compound  space group  case  theory  remark  result
Sc2Ru5ZnB2 (scandium ruthenium zinc boride)  P4/mbm, #127  99Ru Mössbauer parameters  r2SCAN  -  ⟨δ⟩ relative to Ru metal -0.22 mm/s
BeS  R3m  -  r2SCAN  -  elastic stiffness C11 200 GPa; elastic stiffness C12 53.2 GPa; elastic stiffness C13 39.0 GPa; elastic stiffness C33 215 GPa; elastic stiffness C44 62.3 GPa; elastic stiffness C14 13.8 GPa
Ba5P2OS  Cmc21  -  r²SCAN+rVV10  -  formation energy relative to the convex hull 49 meV/atom; cohesive energy 4.53 eV per atom; calculated density 4.71 g cm⁻³
Sr23Ca8InO32  P4/mmm  -  r²SCAN0  -  calculated density 4.77 g cm⁻³
Ni5Al2 intermetallic  Cccm, #66  -  r2SCAN  -  reflectivity at 450 nm 55 %; reflectivity at 550 nm 61 %; reflectivity at 633 nm 65 %; reflectivity at 650 nm 65 %
Zr2SnC MAX phase  P6_3/mmc, #194  -  r²SCAN+rVV10  -  E_f -0.92 eV per atom
B2 HfOs  -  mobile electrons  r²SCAN + spin-orbit coupling  The undoped crystal's own electrons and holes change the coefficient by 10 μV/K or more up to 10²¹ per cm³ at 300 K, up to 10²¹ at 600 K and up to 10²¹ at 900 K, and the second set's often at heavier doping and lower temperature too. Those values, of which some even have their sign reversed, hang on the overlap, and on giving electrons and holes the same relaxation time. HSE06 gives these bands no gap  Seebeck coefficient at room temperature and a carrier concentration of 1e+18 cm⁻³ 4 μV K⁻¹; Seebeck coefficient at room temperature and a carrier concentration of 1e+19 cm⁻³ 4 μV K⁻¹; Seebeck coefficient at room temperature and a carrier concentration of 1e+20 cm⁻³ 5 μV K⁻¹; Seebeck coefficient at room temperature and a carrier concentration of 1e+21 cm⁻³ 4 μV K⁻¹
Sr2SbO2Te2  C2/m, #12  -  r²SCAN+rVV10  -  occupation n_5s per Sb atom 1.6; normalized first moment of the occupied Sb 5s projected density of states about EF -8.54 eV; occupation n_5p per Sb atom 2.1; normalized first moment of the occupied Sb 5p projected density of states about EF -4.89 eV; occupation n_2p per O atom 5.2; normalized first moment of the occupied O 2p projected density of states about EF -3.15 eV